Computed values

Compound  Space group  Functional  ΔEf [eV atom⁻¹]
NaAlTe2 (sodium aluminum telluride)  #140  r2SCAN meta-GGA  -0.83
Nb3SbS6  #8  r2SCAN meta-GGA  -1.08